CeGaSbO₆ (P312, No. 149) was studied in r2SCAN, where its total magnetic moment per atom equals 0.00 μ_B/atom.